Compound & Space group & Functional & Remark & Result \\
\hline
CdB6O10 & C2 & r²SCAN & - & net moment per formula unit 0.00 μB \\
BeWO4 & F-43m & r²SCAN & - & net magnetisation per formula unit 0.00 μB \\
Ta2CN & P63/mmc & r²SCAN & - & total spin moment 0.00 μB per formula unit \\
K2ZnZrSeS3 & P1 & r²SCAN & - & total spin moment per formula unit 0.00 μB \\
CaCu5-type YCo5 & - & PBEsol & - & net magnetic moment 6.83 μB/formula unit \\
ThMn2P2 & P21/m & r²SCAN & - & magnetic moment 0.00 μB per formula unit \\
CrFeNiCu & P4mm & LDA & another spin order may be lower & net magnetisation per formula unit 2.39 μB \\
Dy5Zn3 & P4/mmm & r²SCAN & 4f moments left out; the magnetic order is undecided & total spin moment per formula unit 1.33 μB \\
CaAuGe & Pnma & r²SCAN & - & net magnetic moment 0.00 μB/formula unit \\
PdAl2 & Fm-3m & r²SCAN & - & net magnetic moment 0.00 μB per formula unit \\
LiNbO3-type MnTiO3 & - & PBEsol & - & magnetic moment 0.00 μB/formula unit \\
FeCo2 & C2/m & PBEsol+SOC & - & total spin moment per formula unit 6.00 μB \\
Na2V3O7 & P-31c & r2SCAN+U & the magnetic order is undecided & magnetic moment 3.0 μB/formula unit \\
Na2Zn2O3 & P43212 & r²SCAN & - & total spin moment per formula unit 0.00 μB \\
CoTi & Pm-3m & r²SCAN & doubtful & net moment per formula unit 0.90 μB \\
Sc3GaN4 & P-43m & r²SCAN & - & magnetic moment 0.00 μB per formula unit \\